Calculated properties

DFT-r2SCAN run on Ba₂PdCuAl₆ (R3̄m) finished: mean Bader charge on barium atoms = 1.16 e, mean Bader charge on palladium atoms = -3.56 e, mean Bader charge on copper atoms = -1.34 e, mean Bader charge on aluminum atoms = 0.43 e
r2SCAN+rVV10 run on Tl₃Sc₂UTe₆ (C2/m) finished: mean Bader charge on thallium atoms = 0.49 e, mean Bader charge on scandium atoms = 1.69 e, mean Bader charge on uranium atoms = 1.69 e, mean Bader charge on tellurium atoms = -1.09 e
r2SCAN+rVV10 run on Rb₂TlAs (P2₁/m) finished: mean Bader charge on rubidium atoms = 0.72 e, mean Bader charge on thallium atoms = -0.18 e, mean Bader charge on arsenic atoms = -1.25 e
DFT-r2SCAN run on SrPt₂Ga₅ (Immm) finished: mean Bader charge on strontium atoms = 1.42 e, mean Bader charge on platinum atoms = -1.46 e, mean Bader charge on gallium atoms = 0.30 e
DFT-r2SCAN run on ErPdZn (P6̄2m) finished: mean Bader charge on erbium atoms = 1.59 e, mean Bader charge on palladium atoms = -1.40 e, mean Bader charge on zinc atoms = -0.19 e
r2SCAN+U run on Ba3Fe2RuO9 (P-3m1) finished: mean Bader charge on barium atoms = 1.59 e, mean Bader charge on iron atoms = 1.88 e, mean Bader charge on ruthenium atoms = 2.18 e, mean Bader charge on oxygen atoms = -1.19 e
DFT-r2SCAN run on Ca₃GeO₄Cl₂ (Pnma) finished: mean Bader charge on calcium atoms = 1.62 e, mean Bader charge on germanium atoms = 2.38 e, mean Bader charge on oxygen atoms = -1.40 e, mean Bader charge on chlorine atoms = -0.83 e
r2SCAN+U run on Cs4Pb3PuBr12 (C2/m) finished: mean Bader charge on cesium atoms = 0.88 e, mean Bader charge on lead atoms = 1.19 e, mean Bader charge on plutonium atoms = 1.54 e, mean Bader charge on bromine atoms = -0.72 e